Crystal	Symmetry	Method	Result
GeNb₂Se₆	C2/m	r²SCAN+rVV10	energy above hull 122 meV/atom; cohesive energy 4.41 eV/atom; states at Fermi level 0.37 per eV per atom; unenhanced Sommerfeld coefficient 7.83 mJ/(mol K²); density 5.87 g/cm³
Zr₂HfAs₃	Immm	DFT (r2SCAN)	energy above hull 73 meV/atom; cohesive energy 5.59 eV/atom; states at Fermi level 0.46 per eV per atom; unenhanced Sommerfeld coefficient 6.48 mJ/(mol K²); density 8.05 g/cm³; formation energy with spin-orbit coupling -1.200 eV/atom
Zr₃Sc	P6₃/mmc	DFT (r2SCAN)	energy above hull 7 meV/atom; cohesive energy 5.28 eV/atom; states at Fermi level 0.70 per eV per atom; unenhanced Sommerfeld coefficient 6.60 mJ/(mol K²); density 5.61 g/cm³
GaY₄Te₃	P2/c	r²SCAN+rVV10	energy above hull 0.0 meV/atom; cohesive energy 4.92 eV/atom; states at Fermi level 0.30 per eV per atom; unenhanced Sommerfeld coefficient 5.68 mJ/(mol K²); density 5.89 g/cm³; formation energy with spin-orbit coupling -1.422 eV/atom